Compound  Space group  Case  Functional  Remark  Result
Li2CdGeO4  Pmn21  -  Boltzmann equation in r2SCAN  -  fractional contribution of intermode tunnelling to κph at T = 300 K from the phonon Boltzmann equation in r2SCAN 4.00 %; ratio of maximum to minimum directional lattice thermal conductivity at 300 K from the Boltzmann transport equation with the r2SCAN functional 2.43; 300 K lattice thermal conductivity (LTC) in the lowest-κ direction from r2SCAN Boltzmann transport calculations 4.25 W m-1 K-1; average phonon linewidth-to-frequency ratio at 300 K from the Boltzmann transport equation with r2SCAN 1.70 %; Tr(κL)/3 (r2SCAN, T = 300 K) 7 W m-1 K-1
tetragonal Ga₃GeRh₄  P4/mmm, #123  -  r2SCAN meta-GGA  -  distance between the nearest rhodium and gallium atoms 2.61 Å; distance between the nearest rhodium and germanium atoms 2.61 Å
rhombohedral Cl₃MnNa  R-3, #148  -  r2SCAN+U  -  mh (∥ ab) 4.7 m_e
InNbO4  P2/c  -  evGW0@r2SCAN  -  theoretical direct band gap 5.205 eV
monoclinic BaBeO₄Sn  Cm, #8  -  r2SCAN meta-GGA  -  lowest zone-centre optic mode frequency (negative when imaginary) -56.29 cm⁻¹; mean clamped-ion dielectric constant 3.225; n∞ (orientational average) 1.796
Ca2NiAg  Amm2  -  r2SCAN meta-GGA  -  density of states at the Fermi level 0.43 per eV per atom
monoclinic O₇W₂Y₂  C2/m, #12  -  r2SCAN+U  -  me*[010] 1.5 m_e; electron effective mass me* at 19° from the (001) normal 4.3 m_e
orthorhombic C₈H₉ClO₂  Pnma, #62  -  r2SCAN+rVV10 shifted to the HSE06 gap  -  long-wavelength refractive index 1.75; clamped-ion dielectric permittivity ε(∞) 3.06; index of refraction n for 589 nm light 1.79; long-wavelength birefringence 0.127; birefringence (λ = 589 nm) 0.145; Abbe number Vd 25
rhombohedral SSc₂Te  R3m, #160  -  PET-OMat-S (machine-learned potential)  without LO-TO splitting  ω_max(Γ) 323 cm⁻¹
triclinic C₆H₂₆As₂Mn₃N₈S₆  P-1, #2  -  r2SCAN+rVV10  -  Mn 3d orbital occupancy per atom 5.3; normalized first moment of the occupied Mn 3d projected density of states about the VBM -2.69 eV; C 2p orbital occupancy per atom 2.7; normalized first moment of the occupied C 2p projected density of states about the VBM -7.10 eV; As 4s orbital occupancy per atom 1.7; normalized first moment of the occupied As 4s projected density of states about the VBM -11.48 eV
tetragonal CrIr₉V₂  P4/mmm, #123  -  r2SCAN meta-GGA  -  elastic stiffness constant C13 221.0 GPa; elastic stiffness constant C33 559.3 GPa; elastic stiffness constant C44 273.6 GPa; maximum spin magnetic moment on a single atom 2.492 μB; VRH Poisson's ratio 0.223; polycrystalline P-wave velocity 5.799 km s⁻¹
GeSe3S  P-1  -  r2SCAN+rVV10  -  calculated density 4.15 g/cm^3; E_hull (compound itself excluded from the hull) 61 meV per atom; cohesive energy (E_coh) 3.20 eV atom⁻¹
orthorhombic CaGd₂O₄  Pnma, #62  -  r2SCAN meta-GGA  -  electron effective mass m* 1.30 m_e
rhombohedral BPd₆Sc₂  R-3m, #166  -  r2SCAN meta-GGA  -  magnitude of CQ(Pd) 92.7 MHz; highest-frequency Pd NQR line 25.1 MHz; principal EFG component Vzz at the B site -0.37 ×10²¹ V/m²; B quadrupolar asymmetry parameter ηQ 0.00; magnitude of CQ(B) 0.368 MHz; highest-frequency B NQR line 0.184 MHz
magnesite (MgCO3)  R-3c  electrons  HSE06 + spin-orbit coupling  -  Seebeck coefficient at 900 K and a carrier concentration of 1e+18 cm⁻³ -712 μV/K; Seebeck coefficient at 900 K and a carrier concentration of 1e+19 cm⁻³ -514 μV/K; Seebeck coefficient at 900 K and a carrier concentration of 1e+20 cm⁻³ -318 μV/K; Seebeck coefficient at 900 K and a carrier concentration of 1e+21 cm⁻³ -139 μV/K
SnAu2H8  P-1  -1.6% uniaxial strain along [100]  rev-vdW-DF2  -  elastic strain energy 0.423 meV per atom; longitudinal stress in uniaxial tension (+) or compression (−) -0.489 GPa